r2SCAN+SOC gives inverse perovskite La3InO a unit cell volume of 131.5 Å³, a number of formula units Z of 1 and a volume per atom of 26.30 Å³.
WC gives MgCd3O4 [Pm] a conventional cell volume of 121.7 Å³ and a number of atoms in the cell of 8.